First-principles data

[r²SCAN] RbAu2Pb2 (C2/m): Fermi-level DOS projected onto Au 5d orbitals (per eV per Au atom) = 0.074, Fermi-level DOS projected onto Pb 6s orbitals (per eV per Pb atom) = 0.021, Fermi-level DOS projected onto Pb 6p orbitals (per eV per Pb atom) = 0.57